## V5MnFe4 in P4/mmm, no. 123
rVV10 results
bulk modulus: 215 GPa

## CoCrS2 in P-4m2, no. 115
r²SCAN+rVV10 results
plasma frequency: 1.87 eV
rms Fermi velocity: 3.16 ×10⁵ m/s
resistivity times mean free path: 44.8 ×10⁻¹⁶ Ω m²
lowest plasma frequency: 0.04 eV
highest plasma frequency: 2.29 eV
resistivity times mean free path along best axis: 29.9 ×10⁻¹⁶ Ω m²

## CaMn2F6 in P-31m
r²SCAN results
bulk modulus: 76 GPa

## TbCoGa in Pnma, no. 62
r²SCAN results
quadrupole coupling size (Ga): 27.5 MHz
highest NQR line (Ga): 14.5 MHz

## C2H7NaO4S2 in Pna21, no. 33
HSE06 results
calculated least direct gap: 5.76 eV
calculated band gap with spin-orbit coupling: 5.76 eV

## ScSi0.5Ga0.5 in Cmcm, random alloy
r²SCAN results
mixing energy: -5.4 meV/atom
interaction parameter: -0.043 eV per shared site
net spin moment: 0.00 μB/atom
density: 4.10 g/cm³
volume above Vegard's law: 0.0 %

## FrSrAs in P4/nmm, no. 129
r²SCAN+rVV10 results
field gradient Vzz (Fr): -6.29 ×10²¹ V/m²
field gradient's asymmetry (Fr): 0.00
field gradient Vzz (Sr): 4.47 ×10²¹ V/m²
field gradient's asymmetry (Sr): 0.00
quadrupole coupling size (Sr): 33.0 MHz
highest NQR line (Sr): 5.49 MHz

## TiV2O4 in Fd-3m, no. 227, gap: HSE06, wavelength: 589, thickness: 30
r²SCAN+U with independent particles and HSE06's gap, where absorption reaches 1 per μm results
remark: by direct transitions alone, 0.11 eV above the indirect gap
photon energy at which absorption reaches 1 per μm: 2.18 eV

## β-GaSe in P63/mmc, no. 194, holes
HSE06+SOC results
highest power factor over relaxation time (300 K): 5.1 ×10¹⁰ W/(m K² s)
highest power factor over relaxation time (600 K): 13 ×10¹⁰ W/(m K² s)
highest power factor over relaxation time (900 K): 21 ×10¹⁰ W/(m K² s)

## MgHf2Zr in P4mm, no. 99
r²SCAN results
resistivity times mean free path along worst axis: 19.2 ×10⁻¹⁶ Ω m²

## orthorhombic acetic acid (C2H4O2)
r²SCAN+rVV10 results
elastic constant (C44): 6.1 GPa
elastic constant (C55): 9.4 GPa
elastic constant (C66): 6.3 GPa

## Tl3Ac2PuSe6 in C2/m, no. 12
r²SCAN+rVV10 results
field gradient Vzz (Ac): 10.7 ×10²¹ V/m²
field gradient's asymmetry (Ac): 0.10

## Cu2Au in I4/mmm
r²SCAN results
mean interband ε2 from 800 to 2500 nm: 16

## RbLaIn2Br6 in R3, no. 146
r²SCAN+rVV10 shifted to the HSE06 gap results
refractive index at 589 nm (across c): 2.01
refractive index at 589 nm (along c): 1.98

## alpha-BaZn2As2 in Pnma, no. 62, As-site vacancy (VAs), site 4c at 0.35 0.25 0.04
r²SCAN with HSE06 band edges results
remark: further charges may be stable
emission width at 300 K (hole capture at charge -2): 0.27 eV

## Fm-3m Pt(100) on Fm-3m NaBr(100)
r²SCAN+rVV10 results
shortest distance across: 2.68 Å
interface dipole: 2.13 eV

## Th3P4-type Pa3As4, neutral As-site vacancy (VAs), 28-atom cell, As-rich
SevenNet-0 (machine-learned potential) results
defect formation energy: 2.41 eV

## ZrNbCo4 in F-43m, no. 216, neutral Co-site vacancy (VCo), 24-atom cell, from the pure elements
HSE06 results
remark: doubtful: it includes the strain energy of another functional's geometry
defect formation energy: 1.81 eV

## K2BeO2 in I4/mmm, no. 139
r²SCAN results
volume: 18.1 Å³/atom

## amorphous Al62Si29Hf9 oxide
r²SCAN with HSE06's shift results
remark: a learned potential made the glass
calculated Tauc gap: 6.036 eV
refractive index at 633 nm: 1.647

## Ti6FeNi5 in P2/m, no. 10
r²SCAN results
mean Bader charge (Ti): 1.29 e
mean Bader charge (Fe): -1.17 e
mean Bader charge (Ni): -1.32 e

## SrV2O4Se2 in C2/m, no. 12
r²SCAN results
net moment: 0.00 μB/atom

## NiAuSn2 in Pmmn
r²SCAN results
states at Fermi level with spin-orbit coupling: 0.43 per eV per atom

## Sc2Pt9In in P4/mmm, no. 123
r²SCAN results
unscreened plasma energy of free electrons: 4.24 eV
least unscreened plasma energy over polarisations: 3.87 eV
lowest plasmon: 23.90 eV
sunlight absorbed by an opaque piece: 40 %
daylight through a 10 nm film: 11 %
width of hyperbolic range: 0.00 eV